Calculations on the Zr(Dy) defect in monoclinic DyMoO4Cl (space group C2/m) with r2SCAN with HSE06 band edges (remark: further charges may be stable) yield a full width at half maximum of the emission band at 300 K for hole capture at charge 0 of 0.72 eV.

With HSE, we obtain for the Ti(Mg) defect in cubic MgZn7Se8 (space group F-43m) (remark: further charges may be stable) a full width at half maximum of the emission band at 300 K for hole capture at charge 0 of 0.30 eV.

With r2SCAN with HSE06 band edges, we obtain for the Cu(i) defect in β-yttrium(III) fluoride (remark: further charges may be stable) an emission FWHM at 300 K for electron capture in charge state +2 of 0.85 eV.

Calculations on F on O's site in NbO(AsO4) (space group P4/n) (site 2c at 0.25 0.25 0.73) with r2SCAN with HSE06 band edges (remark: further charges may be stable) yield a full width at half maximum of the emission band at 300 K for hole capture at charge 0 of 0.61 eV.

Calculations on Ba vacancy in Ba5Se4S (space group Immm) (site 2a at 0 0 0) with r2SCAN+rVV10 with HSE06 band edges (remark: further charges may be stable) yield an emission FWHM at 300 K for electron capture in charge state -1 of 0.34 eV.

With r2SCAN with HSE06 band edges, we obtain for the V(Se) defect in monoclinic Cu2MgSiTeSe3 (space group Cm) (Wyck. 2a, frac. coords. 0.89 0 0.74) (remark: further charges may be stable) an emission FWHM at 300 K for electron capture in charge state +2 of 0.23 eV.

Calculations on N vacancy in Hf3N4 (space group C2/m) (site 4i at 0.15 0 0.34) with r2SCAN with HSE06 band edges (remark: further charges may be stable) yield a full width at half maximum of the emission band at 300 K for hole capture at charge +2 of 0.42 eV.

With r2SCAN with HSE06 band edges, we obtain for the H(O) defect in B-ditantalum pentoxide (8f site at (0.11, 0.45, 0.97)) (remark: further charges may be stable) a full width at half maximum of the emission band at 300 K for hole capture at charge 0 of 0.58 eV.